Computed values

- ZnGa2SnP4 (space group I-4): HSE06+D3 cell volume 332.0 Å³, number of atoms in the cell 16
- orthorhombic RuB2: PET-OMat-S (machine-learned potential) unit cell volume 54.02 Å³, number of formula units Z 2, volume per atom 9.003 Å³